r2SCAN run on ZnGa2ON2 [Cmc21], temperature: 300 finished: lattice thermal conductivity along the most conductive direction at 300 K (BTE, r2SCAN) = 50.14 W/m-K, average lattice thermal conductivity κL at 300 K without isotope scattering (Boltzmann transport equation, r2SCAN) = 49.51 W/m-K, Γ_4ph/Γ_total of heat-carrying phonons at 300 K (r2SCAN, BTE) = 6.3 %, phonon mean free path at which the normalized cumulative κL reaches 0.5 (BTE with r2SCAN, T = 300 K) = 316.3 nm, lattice thermal conductivity along the a axis at 300 K from the Boltzmann transport equation with r2SCAN = 43.64 W/m-K, r2SCAN lattice thermal conductivity κL in the b direction at 300 K from the phonon Boltzmann equation = 47.92 W/m-K
r2SCAN run on Lu2O2(O2) [C2/m] finished: lattice thermal conductivity along the most conductive direction at 300 K (BTE, r2SCAN) = 22.57 W/m-K
r2SCAN run on Al7BN8 [Cm] finished: lattice thermal conductivity along the most conductive direction at 300 K (BTE, r2SCAN) = 57.93 W/m-K
r2SCAN+rVV10 run on HgCd2S3 [Cc] finished: lattice thermal conductivity along the most conductive direction at 300 K (BTE, r2SCAN) = 1.02 W/m-K
r2SCAN run on LuSnSbO6 [P312] finished: lattice thermal conductivity along the most conductive direction at 300 K (BTE, r2SCAN) = 15.34 W/m-K
r2SCAN+rVV10 run on Cu2CdSnTe3Se [Cm] finished: lattice thermal conductivity along the most conductive direction at 300 K (BTE, r2SCAN) = 4.64 W/m-K
r2SCAN run on Cu4TiTe4 [I-42m] finished: lattice thermal conductivity along the most conductive direction at 300 K (BTE, r2SCAN) = 3.98 W/m-K
r2SCAN run on 4H-ZnS [P63mc] finished: lattice thermal conductivity along the most conductive direction at 300 K (BTE, r2SCAN) = 31.36 W/m-K